First-principles data

1. Y2Al3Si4 in Cmce: DFT-r2SCAN total magnetic moment 0.00 μB per formula unit
2. Al2Cr2MnMo in P4mm, #99: DFT-r2SCAN total magnetic moment per formula unit 1.15 μB
3. BiFeO6Sr2 in R32, #155: r2SCAN+U total magnetic moment per formula unit 0.00 μB
4. N2PU2 in I4/mmm, #139: DFT-HSE06 (remark: another spin order may be lower) total spin moment per formula unit 2.98 μB